First-principles data

Task: estimate the r²SCAN result for B2 Mo3 (space group P4/mbm).
Answer: αa (300 K) 5.9 ×10⁻⁶ K⁻¹, linear thermal expansion coefficient αb at 300 K 5.9 ×10⁻⁶ K⁻¹ and linear thermal expansion coefficient along the c axis at 300 K 6.3 ×10⁻⁶ K⁻¹